Simulation summary

rhombohedral SrSnF6 (R-3c, no. 167) | the learned potential PET-MAD, at its own relaxed structure and not DFT's | volume after relaxation with a machine learning potential 17.83 A^3/atom | MLIP formation energy (MLIP-relaxed structures) -3.318 eV/atom | MLIP energy above competing phases (MLIP-relaxed structures) 23 meV/atom
trigonal CaTiSe2 (P3, no. 143) | the learned potential PET-MAD, at its own relaxed structure and not DFT's | volume after relaxation with a machine learning potential 21.96 A^3/atom | MLIP formation energy (MLIP-relaxed structures) -1.710 eV/atom | MLIP energy above competing phases (MLIP-relaxed structures) 106 meV/atom
monoclinic Nb3Co11Si3 (P21/m, no. 11) | the learned potential PET-OMATPES, at its own relaxed structure and not DFT's | volume after relaxation with a machine learning potential 12.22 A^3/atom | MLIP formation energy (MLIP-relaxed structures) -0.272 eV/atom | MLIP energy above competing phases (MLIP-relaxed structures) 86 meV/atom